formula & space group & case & method & remark & result & lab value \\
\hline
SnIrSe3 & P21/m & - & r2SCAN+rVV10 & - & volume 23.0 Å³ per atom & - \\
CuAlTeS & I212121 & - & r2SCAN+SOC & The undoped crystal's own electrons and holes change the coefficient by 10 μV/K or more up to 10¹⁸ per cm³ at 900 K, and the second set's often at heavier doping and lower temperature too. Those values hang on the gap, and on giving electrons and holes the same relaxation time. r2SCAN usually makes a gap too narrow. HSE06 gives these bands a gap of 1.65 eV & undoped carriers of each sign (600 K) 7.4e+14 per cm³; undoped carriers of each sign (900 K) 6.8e+16 per cm³ & - \\
Al2Se5 (aluminum selenide) & C2/m & -2% uniaxial strain parallel to [010] & HSE06+D3(BJ) & - & lowest optical phonon at the zone centre (negative if imaginary) -83.36 cm⁻¹ & - \\
NiIn3Sn & C2/m & - & r²SCAN & - & absorption of a small sphere in water (400 to 700 nm) 9.9 μm²/μm³; absorption of a small sphere in water (700 to 1350 nm) 2.8 μm²/μm³ & - \\
BaSn3O4 (barium tin oxide) & P-62c & electron carriers & r2SCAN+SOC & - & highest power factor over relaxation time (300 K) 13 ×10¹⁰ W/(m K² s); highest power factor over relaxation time (600 K) 29 ×10¹⁰ W/(m K² s); highest power factor over relaxation time (900 K) 44 ×10¹⁰ W/(m K² s) & - \\
In6P3NSb2 & P3m1 & - & PBEsol & - & elastic Debye temperature 230.8 K & - \\
MgHg2Se3 (magnesium mercury selenide) & Imm2 & - & r2SCAN+rVV10 & - & energy above hull 36 meV/atom; cohesive energy 2.52 eV/atom; density 6.56 g/cm³; formation energy with spin-orbit coupling -0.632 eV/atom & - \\
Y3RhPd2 intermetallic & Cmmm & - & r²SCAN & - & unscreened plasma energy of free electrons 5.58 eV; least unscreened plasma energy over polarisations 5.49 eV; lowest plasmon 11.18 eV; plasmonic quality −ε1/ε2 at 633 nm 0.59; sunlight absorbed by an opaque piece 39 %; daylight through a 10 nm film 45 % & - \\
Ce2S3O & Pn-3m & - & PBEsol & - & volume 20.4 Å³ per atom & - \\
TiRuAl2 intermetallic & F-43m & pressurized to 4 GPa & PET-OMat-S (machine-learned potential) & without LO-TO splitting & highest zone-center phonon frequency 374 cm⁻¹ & - \\
TiNbAu4 intermetallic & P4/mmm & - & r²SCAN & - & colour CIELAB (L*) 77; colour CIELAB (a*) -5; colour CIELAB (b*) 5; colour CIELAB (C*) 6 & - \\
Rb2Hg2PdCl8 (rubidium mercury palladium chloride) & C2/m & p-type transport & HSE06+SOC & - & highest power factor over relaxation time (300 K) 5.9 ×10¹⁰ W/(m K² s); highest power factor over relaxation time (600 K) 4.5 ×10¹⁰ W/(m K² s); highest power factor over relaxation time (900 K) 3.6 ×10¹⁰ W/(m K² s) & - \\
Bi2GaO5 (bismuth gallium oxide) & C2/c & - & r2SCAN+rVV10 & - & density 8.11 g/cm³; cohesive energy 4.13 eV/atom; states at Fermi level 0.164 per eV per atom & - \\
Y2Ge2O7 & P43212 & at 300 K & r²SCAN & - & lattice thermal conductivity 4.5 W/(m K); isotopically pure lattice thermal conductivity 4.6 W/(m K); lattice thermal conductivity in 100 nm grains 3.1 W/(m K); lattice thermal diffusivity 1.9 mm²/s; isochoric heat capacity 2.37 MJ/(m³ K); heat capacity weighted anharmonic linewidth percent of frequency 1.9 & - \\
K2NaRbAg2Bi2 & Pm & - & BLYP & - & calculated band gap 0.49 eV & - \\
Hf2GaC & R-3m & -1.5% uniaxial strain along [11-20] & LDA & - & density of states within about 0.2 eV of the Fermi level 0.290 states/eV per atom; mean Fermi velocity 6.115 10⁵ m/s & - \\
NbRh5In4 intermetallic & P4/mmm & - & r²SCAN & - & mean Bader basin volume (Nb) 13.6 Å³; mean Bader basin volume (Rh) 18.0 Å³; mean Bader basin volume (In) 14.9 Å³ & - \\
Ir4PdIn5 intermetallic & P4/mmm & - & r²SCAN & - & interband ε2 (3 eV) 12; interband ε2 (5 eV) 8.4 & - \\
interface between Fe(110) and Mo-terminated Mo2B(001) & - & - & r2SCAN+rVV10 & - & work of separation 5.18 J/m²; work of adhesion (at most twice the metal's surface energy) 5.18 J/m²; contact angle 35 degrees; spacing 2.17 Å & - \\
RbKHgO2 & I4mm & - & r²SCAN & - & mean electron effective mass 1.10 electron masses & - \\
Ba2Sc2O5 (barium scandium oxide) & Pbam & (010) face, O termination above BaSc & r²SCAN & - & calculated gap at face 2.84 eV & - \\
CaF2-type nickel disilicide & - & ε_biax = -1.5% in the (110) plane & r²SCAN & - & density 4.974 g/cm³; mean distance to the nearest neighbour 2.306 Å; shortest distance from Ni to its first shell of neighbours 2.306 Å; longest distance from Ni to its first shell of neighbours 2.331 Å; strain normal to the (110) plane 1.319 % & unstrained NiSi2 (Fm-3m): density = 4.83 g/cm³ \\
WPd3Pt4 intermetallic & I4/mmm & - & r²SCAN & - & bulk modulus 241 GPa & - \\
Cd6TeS5 & Cm & - & TASK & - & mean electron effective mass 0.22 electron masses & - \\
Cs3MoS4 & Pnma & - & r2SCAN+rVV10 & - & electrons per atom (filled shells, Cs 5p) 6.0; band centre from the valence band top (filled shells, Cs 5p) -9.30 eV; electrons per atom (filled shells, Mo 4d) 4.9; electrons per atom (filled shells, S 3p) 4.8; band centre from the valence band top (filled shells, S 3p) -3.27 eV & - \\
Sr2Ca intermetallic & Cm & - & r²SCAN & - & mean Bader charge (Sr) 0.47 e; mean Bader charge (Ca) -0.82 e & - \\
BaSn2O3 & Imma & - & r2SCAN+SOC & The undoped crystal's own electrons and holes change the coefficient by 10 μV/K or more up to 10¹⁸ per cm³ at 900 K, and the second set's often at heavier doping and lower temperature too. Those values hang on the gap, and on giving electrons and holes the same relaxation time. r2SCAN usually makes a gap too narrow. HSE06 gives these bands a gap of 1.28 eV & undoped Seebeck coefficient (600 K) -152 μV/K; undoped Seebeck coefficient (900 K) -104 μV/K & - \\
La2SnO5 & Pnma & (101) surface, ending in SnO2 over LaO2, from the bulk band edges & HSE06 & - & surface ionization energy 6.52 eV & - \\
Ca3AgAu2 & Cmmm & - & r²SCAN & - & formation energy -0.64 eV per atom & - \\
CuSnVS4 (copper tin vanadium sulfide) & Imma & - & r²SCAN & - & field gradient Vzz (Cu) -0.59 ×10²¹ V/m²; field gradient's asymmetry (Cu) 0.97; quadrupole coupling size (Cu) 3.12 MHz; highest NQR line (Cu) 1.79 MHz; field gradient Vzz (Sn) -1.26 ×10²¹ V/m²; field gradient's asymmetry (Sn) 0.27 & - \\
BaSm2Ti4O12 (barium samarium titanium oxide) & Pm & - & revPBE & - & electronic permittivity 5.67 & - \\
perovskite NdRhO3 & - & - & r²SCAN & without LO-TO splitting & highest zone-center phonon frequency 616 cm⁻¹ & - \\